Calculated properties

compound & space group & method & result \\
\hline
MgRuSi & P4/nmm, no. 129 & r2SCAN & volume of the unit cell 99.96 Å³; number of formula units Z 2; volume per atom 16.66 Å³ \\
Ag4Cu4Zn3Cd & Pmm2, no. 25 & PBEsol & volume of the unit cell 186.6 Å³; number of formula units Z 1 \\
hexagonal perovskite Ba5Ta4O15 & - & PBEsol & volume of the unit cell (24 atoms) 338.8 Å³; volume per atom 14.12 Å³ \\
LiNi2As2 & Fmmm, no. 69 & r2SCAN & volume of the unit cell (Z = 4) 302.8 Å³ \\
Sc2InGaS6 & Cm & PET-OMat-S (machine-learned potential) & volume of the unit cell (20 atoms) 448.7 Å³ \\
NiSi2 & Fm-3m & HSE06 & volume of the unit cell 155.7 Å³; number of atoms in the cell 12 \\
RbTl4F5 & I4/m, no. 87 & r²SCAN+rVV10 & volume of the unit cell 424.0 Å³; number of formula units Z 2 \\
HfNb2Mo & P4/mmm, no. 123 & optB88-vdW & volume of the unit cell (Z = 1) 73.15 Å³ \\
SrMg3In4 & P4/mmm, no. 123 & r2SCAN & volume of the unit cell 201.7 Å³; number of atoms in the cell 8 \\
AlN & F-43m, no. 216 & r2SCAN & volume of the unit cell (8 atoms) 83.44 Å³ \\
Be2GaTi3 & P-3m1, no. 164 & PBEsol & volume of the unit cell 80.37 Å³; number of formula units Z 1 \\
Ba2OSe & P4/nmm, no. 129 & r2SCAN & volume of the unit cell 237.0 Å³; number of atoms in the cell 8 \\
Ba2GeSe2S2 & Ama2, no. 40 & r²SCAN+rVV10 & volume of the unit cell (28 atoms) 836.6 Å³ \\
YAuRu2O6 & P-1 & r2SCAN & volume of the unit cell (40 atoms) 518.4 Å³ \\
CuPt4Al5 & P4/m, no. 83 & r2SCAN & volume of the unit cell (Z = 1) 141.3 Å³; volume per atom 14.13 Å³ \\
CrPd14Au & P4/mmm, no. 123 & r2SCAN & volume of the unit cell 240.8 Å³; number of formula units Z 1 \\
Ga5N2PSb2 & R3m & PET-MAD-S 1.6 (machine-learned potential) & volume of the unit cell (hexagonal axes) 584.0 Å³; number of formula units Z 3 \\
Sr2PbSnTe4 & R-3m, no. 166 & r2SCAN & volume of the unit cell (hexagonal axes, 24 atoms) 864.2 Å³ \\
Ba3Sr3Pb2O2 & P-4m2 & PBE & volume of the unit cell (10 atoms) 313.8 Å³ \\
Au2CdSiTe4 & I-42m, no. 121 & PET-OMAD-S (machine-learned potential) & volume of the unit cell 485.9 Å³; number of formula units Z 2 \\
Sr2ZrSe4 & P2/c & r2SCAN & volume of the unit cell 803.6 Å³; number of formula units Z 4 \\
Hf5C4N & C2/m & PBEsol & volume of the unit cell (Z = 2) 241.6 Å³ \\
alpha-Gd2S3 & - & r2SCAN & volume of the unit cell (20 atoms) 445.4 Å³ \\
HfZrTi2C2N2 & C2/m, no. 12 & PBEsol & volume of the unit cell 348.6 Å³; number of formula units Z 4 \\
NbV2Zn3 & C2/m, no. 12 & PET-OMAD-S (machine-learned potential) & volume of the unit cell 166.5 Å³; number of formula units Z 2 \\
Li4Fe7O12 & P21 & r²SCAN+U & volume of the unit cell 437.0 Å³; number of atoms in the cell 46; volume per atom 9.500 Å³ \\
Hg2BrI & I4mm, no. 107 & r2SCAN & volume of the unit cell 278.8 Å³; number of formula units Z 2; volume per atom 34.85 Å³ \\
NbMoCl6 & C2 & r²SCAN+U+rVV10 & volume of the unit cell 385.3 Å³; number of formula units Z 2; volume per atom 24.08 Å³ \\
W2MnGa12 & Cm, no. 8 & PBE & volume of the unit cell 485.1 Å³; number of atoms in the cell 30 \\
PdPt3P2Te6 & C2/m, no. 12 & r²SCAN+D3(BJ)-ATM & volume of the unit cell (24 atoms) 552.1 Å³ \\
Hf2SnB3 & P-6m2 & r2SCAN & volume of the unit cell (12 atoms) 157.7 Å³; volume per atom 13.14 Å³ \\
InB4N3As2 & Cm, no. 8 & PET-OMAD-S+D3(BJ) (machine-learned potential) & volume of the unit cell 264.2 Å³; number of atoms in the cell 20 \\